{"formula": "Y2Ag2TeSe3", "sg": "Cm", "case": "holes", "xc": "r2SCAN + SOC", "maximum power factor divided by relaxation time at 300 K [×10¹⁰ W/(m K² s)]": 4.4, "maximum power factor divided by relaxation time at 600 K [×10¹⁰ W/(m K² s)]": 16, "maximum power factor divided by relaxation time at 900 K [×10¹⁰ W/(m K² s)]": 31}
{"formula": "In2AlAsSe3", "sg": "Cm", "case": "300 K", "xc": "r2SCAN+rVV10", "median group velocity vg of the heat carriers in the most thermally resistive direction [km s⁻¹]": 1.2, "median phonon scattering time for heat-carrying modes in the direction of poorest heat conduction [ps]": 35}
{"formula": "rubidium cesium magnesium chloride (RbCsMgCl4)", "sg": "I4mm", "xc": "DD-r2SCANH", "calculated band-gap energy [eV]": 8.39}
{"formula": "KTlS", "sg": "P21/m", "xc": "r2SCAN+rVV10", "avg. Bader vol. (K) [Å3]": 21.7, "avg. Bader vol. (Tl) [Å3]": 34.9, "avg. Bader vol. (S) [Å3]": 35.3}
{"formula": "platinum vanadium tin sulfide (PtV2SnS8)", "sg": "P2/m", "xc": "optB86b-vdW", "density of states within about 0.4 eV of the Fermi energy [states/eV per atom]": 0.549, "spin polarisation in the vicinity of the Fermi level [%]": 55.64, "maximum spin magnetic moment on a single atom [μ_B]": 1.144}
{"formula": "Ti-Co-Bi compound Ti3CoBi", "sg": "P21/m", "xc": "PET-OMat-S (machine-learned potential)", "cell volume per atom [Å^3/atom]": 18.3}
{"formula": "AlIn2Se2P2", "sg": "C2/m", "xc": "HSE03", "density of states within about 0.2 eV of the Fermi energy [states/eV per atom]": 0.272}
{"formula": "LaPuZn2Sb2O2", "sg": "P4mm", "xc": "DFT-r2SCAN", "magnitude of the Zn quadrupole coupling constant [MHz]": 3.38, "frequency of the uppermost Zn NQR line [MHz]": 0.919, "zz component of the O electric-field-gradient tensor in its principal axis system [×10²¹ V/m²]": -0.85, "O quadrupolar asymmetry parameter ηQ": 0.48, "magnitude of the O quadrupole coupling constant [MHz]": 0.528, "frequency of the uppermost O NQR line [MHz]": 0.152}
{"formula": "strontium ruthenium oxide (SrRu3O9)", "sg": "P21/m", "xc": "DFT-r2SCAN", "bulk modulus B [GPa]": 126}
{"formula": "Mn-Al-Ga compound MnAl2Ga", "sg": "P63/mmc", "xc": "DFT-r2SCAN", "calculated band-gap energy [eV]": 0.00}
{"formula": "LuIrSi", "sg": "Pnma", "case": "holes", "xc": "HSE06 + SOC", "thermoelectric power (TEP) at 600 K with doping of 1e+18 per cubic centimetre [μV/K]": -12, "thermoelectric power (TEP) at 600 K with doping of 1e+19 per cubic centimetre [μV/K]": -12, "thermoelectric power (TEP) at 600 K with doping of 1e+20 per cubic centimetre [μV/K]": -11, "thermoelectric power (TEP) at 600 K with doping of 1e+21 per cubic centimetre [μV/K]": 0}
{"formula": "NiAsO4", "sg": "I41md", "xc": "r2SCAN+U", "square root of the per-axis mean-square displacement (MSD) of Ni at 0 K [Å]": 0.034, "square root of the per-axis mean-square displacement (MSD) of As at 0 K [Å]": 0.033, "square root of the per-axis mean-square displacement (MSD) of O at 0 K [Å]": 0.052}
{"formula": "SrZnB2O5", "sg": "C2", "xc": "GW (G0W0@r2SCAN)", "calculated band-gap energy [eV]": 6.70}
{"formula": "rubidium lithium chromium iodide (Rb2LiCrI6)", "sg": "C2/m", "xc": "r2SCAN+U+rVV10", "E_hull [meV/atom]": 7, "density [g cm⁻³]": 4.42, "spin-orbit-corrected formation energy per atom [eV atom⁻¹]": -1.171}
{"formula": "ZrIn5", "sg": "P4/mmm", "xc": "DFT-r2SCAN", "electronic density of states at the Fermi level N(EF) [per eV per atom]": 0.50}
{"formula": "SrScAgTe3", "sg": "P21/m", "case": "(001) surface, 9.5 Å film", "xc": "HISS+SOC", "surface electron affinity χ [eV]": 3.72}